Computed values

- ZnInAsSe [R3m, rhombohedral]: HSE06 + SOC undoped conductivity over relaxation time (a, 600 K) 0.00043 ×10¹⁸ per Ω m s, undoped conductivity over relaxation time (a, 900 K) 0.015 ×10¹⁸ per Ω m s, undoped conductivity over relaxation time (c, 600 K) 0.00030 ×10¹⁸ per Ω m s, undoped conductivity over relaxation time (c, 900 K) 0.011 ×10¹⁸ per Ω m s
- TiSn<sub>4</sub>S<sub>8</sub>Se<sub>2</sub> [C2/m, monoclinic], freestanding sheet, 1-layer slab: TM surface electron affinity 5.69 eV
- Ba<sub>2</sub>CdN<sub>2</sub> [I4/mmm, tetragonal], +0.5% axial strain in the [110] direction: DFT-r2SCAN (remark: doubtful) mean electron mass 0.73 m_e
- Cu<sub>3</sub>O<sub>2</sub>(01-12) [R-3m, rhombohedral], terminated by a half-occupied layer of Cu over O: DFT-r2SCAN surface energy 0.45 J/m2
- semi-Heusler copper manganese antimonide: DFT-r2SCAN interband ε2 (0.5 eV) 11, interband ε2 (0.75 eV) 13, interband ε2 (1 eV) 13, interband ε2 (1.25 eV) 21, interband ε2 (1.5 eV) 24, interband ε2 (2 eV) 19
- ZnNi<sub>2</sub>O<sub>4</sub> [I4<sub>1</sub>/a, tetragonal], T/K = 300: r2SCAN+U lattice thermal conductivity (a) 22 W/(m K), lattice thermal conductivity (b) 22 W/(m K), lattice thermal conductivity (c) 23 W/(m K)
- GdB6 [Pm-3m]: DFT-r2SCAN interband ε2 (0.5 eV) 12, interband ε2 (0.75 eV) 20, interband ε2 (1 eV) 19, interband ε2 (1.25 eV) 13, interband ε2 (1.5 eV) 6.2, interband ε2 (2 eV) 2.0
- magnesium ditantalate (MgTa<sub>2</sub>O<sub>6</sub>) [P4<sub>2</sub>/mnm, tetragonal], Cr substituting for Mg: r2SCAN with HSE06 band edges zero phonon line (electron capture at charge +2) 3.16 eV, relaxation energy (electron capture at charge +2) 0.90 eV, mean phonon energy (electron capture at charge +2) 76 meV, lower bound on the Huang Rhys factor (electron capture at charge +2) 11.8, classical barrier to nonradiative capture (electron capture at charge +2) 1.41 eV, emission peak if radiative (electron capture at charge +2) 2.26 eV
- Pd8SnSi2 [C2/m]: DFT-r2SCAN field gradient Vzz (Sn) -12.0 ×10²¹ V/m², field gradient's asymmetry (Sn) 0.56, field gradient Vzz (Si) -1.01 ×10²¹ V/m², field gradient's asymmetry (Si) 0.17
- MoRu3 [P-6m2]: r2SCAN, from the optical spectrum plasma energy of the free electrons 7.11 eV
- Zn<sub>2</sub>Si<sub>2</sub>SbAs<sub>3</sub> [C2, monoclinic], T/K = 300: DFT-r2SCAN frequency below which heat is carried in 100 nm grains (50%) 64 cm-1, frequency below which heat is carried in 100 nm grains (90%) 147 cm-1
- Zr<sub>5</sub>O<sub>2</sub>N<sub>5</sub> [Cm, monoclinic]: DFT-r2SCAN mean Bader basin volume (Zr) 10.7 Å³, mean Bader basin volume (O) 12.2 Å³, mean Bader basin volume (N) 13.2 Å³
- Ce<sub>2</sub>Ir<sub>5</sub>B<sub>4</sub> [Fmmm, orthorhombic]: DFT-r2SCAN states at Fermi level with spin-orbit coupling 0.50 per eV per atom
- Hg<sub>2</sub>Cd<sub>2</sub>ZnSe<sub>5</sub> [I-4m2, tetragonal], free carriers (electrons): r2SCAN + SOC (remark: The undoped crystal's own electrons and holes change the coefficient by 10 μV/K or more up to 10¹⁸ per cm³ at 600 K and up to 10¹⁸ at 900 K, and the second set's often at heavier doping and lower temperature too. Those values hang on the gap, and on giving electrons and holes the same relaxation time. r2SCAN usually makes a gap too narrow. HSE06 gives these bands a gap of 0.68 eV) Seebeck coefficient at 900 K (doping 1e+18 per cm³) -144 μV/K, Seebeck coefficient at 900 K (doping 1e+19 per cm³) -125 μV/K
- ScIn<sub>3</sub>S<sub>6</sub> [I4<sub>1</sub>/amd, tetragonal]: DFT-r2SCAN density 4.07 g/cm³, energy above competing phases 24 meV/atom, cohesive energy 4.00 eV/atom
- AgPdO<sub>2</sub> [Pmmm, orthorhombic]: DFT-r2SCAN field gradient Vzz (Ag) 12.0 ×10²¹ V/m², field gradient's asymmetry (Ag) 0.47, field gradient Vzz (O) 1.32 ×10²¹ V/m², field gradient's asymmetry (O) 0.16, quadrupole coupling size (O) 0.818 MHz, highest NQR line (O) 0.244 MHz